MnO2 (Pbcn)
functional: HSE06, on the structure from r²SCAN+U
electronic permittivity in HSE06: 8.52